Calculated properties

Task: estimate the r2SCAN+rVV10 result for YMgAlSe4 (space group Imma).
Answer: stiffness matrix element C44 35.2 GPa, stiffness matrix element C55 33.8 GPa and stiffness matrix element C66 22.5 GPa

Q: What does r2SCAN+rVV10 give for SbBO3 (space group P21/c)?
A: The stiffness matrix element C46 is -19.7 GPa.

Q: What does r2SCAN give for tetragonal CoCuIn2Ir2Ti2 (space group No. 115)?
A: The stiffness matrix element C11 is 278 GPa, the stiffness matrix element C12 is 107 GPa, the stiffness matrix element C13 is 161 GPa, the stiffness matrix element C33 is 220 GPa, the stiffness matrix element C44 is 85.2 GPa and the stiffness matrix element C66 is 31.6 GPa.

Q: What does r2SCAN give for monoclinic GaLa8Zn2 (space group No. 12)?
A: The stiffness matrix element C46 is -1.8 GPa.

Task: estimate the r2SCAN result for hexagonal AlB8Nb2Ta (space group No. 191).
Answer: stiffness matrix element C11 588 GPa, stiffness matrix element C12 66.0 GPa, stiffness matrix element C13 158 GPa, stiffness matrix element C33 402 GPa and stiffness matrix element C44 123 GPa

Task: estimate the r2SCAN result for hexagonal CuS7SiTb3 (space group No. 173).
Answer: stiffness matrix element C11 137 GPa, stiffness matrix element C12 43.9 GPa, stiffness matrix element C13 55.7 GPa, stiffness matrix element C33 101 GPa and stiffness matrix element C44 41.1 GPa

Q: What does r2SCAN give for monoclinic CoHf3Si3 (space group No. 12)?
A: The stiffness matrix element C46 is 1.0 GPa.

Task: estimate the r2SCAN+rVV10 result for CuSnTe2 (space group P2/m).
Answer: stiffness matrix element C11 89.6 GPa, stiffness matrix element C12 35.0 GPa, stiffness matrix element C13 25.1 GPa, stiffness matrix element C22 70.8 GPa, stiffness matrix element C23 29.6 GPa and stiffness matrix element C33 52.6 GPa

Task: estimate the r2SCAN result for hexagonal Ag2BaIn (space group No. 194).
Answer: stiffness matrix element C11 85.4 GPa, stiffness matrix element C12 35.2 GPa, stiffness matrix element C13 22.1 GPa, stiffness matrix element C33 48.7 GPa and stiffness matrix element C44 11.9 GPa

Q: What does r2SCAN give for monoclinic ruthenium tetraphosphide?
A: The stiffness matrix element C44 is 140 GPa, the stiffness matrix element C55 is 136 GPa, the stiffness matrix element C66 is 139 GPa, the stiffness matrix element C15 is 0.9 GPa, the stiffness matrix element C25 is 14.7 GPa and the stiffness matrix element C35 is -25.0 GPa.

Q: What does r2SCAN give for monoclinic In2La3Rh4 (space group No. 12) (remark: elastically unstable)?
A: The stiffness matrix element C46 is -4.9 GPa.

Q: What does r2SCAN+U give for triclinic Ag2CoF8Sr (space group No. 1)?
A: The stiffness matrix element C24 is -6.8 GPa, the stiffness matrix element C25 is 10.8 GPa, the stiffness matrix element C26 is 2.8 GPa, the stiffness matrix element C34 is 1.7 GPa, the stiffness matrix element C35 is 4.1 GPa and the stiffness matrix element C36 is 8.0 GPa.